Computed values

When I-AuBr is calculated with r²SCAN shifted to the HSE06 gap with spin–orbit coupling, the theoretical onset energy in excess of the band gap Eg is 0.09 eV, the E_onset (direct absorption, α = 10/μm) is 3.31 eV, the absorption coefficient at 589 nm from direct transitions is 0.00 per μm and the ideal solar cell efficiency for a 0.5 μm thick absorber with direct absorption only is 17.1 %.
When La5AsS5 [C2/m] is calculated with r²SCAN+rVV10, the bulk elastic modulus is 67 GPa.
We ran DFT-r2SCAN on Zr2AcLiN4 [No. 63] and found that its effective mass of holes in the c direction is 0.51 m₀, its hole effective mass along a is 1.9 m₀ and its mh* along b is 6.0 m₀.
When BiTlSe2 [No. 166] is calculated with DFT-r2SCAN, the volume is 30.2 Å3/atom.